FNaNiO$_4$S (C2/c), neutral F vacancy (V$_{\mathrm{F}}$), 32-atom simulation cell by PBEsol (remark: not the ground state) -> total spin moment m$_s$ of the cell 7 μ_B, maximum local spin moment 1.614 μ_B
amorphous Ta64Si30Te6 oxide by r²SCAN+rVV10 (remark: a learned potential made the glass) -> mass density 5.870 g cm⁻³, elastic modulus 80.074 GPa, average cation coordination 4.978, average nearest-neighbor bond length 1.866 Å, ΔE$_{form}$ -2.881 eV/atom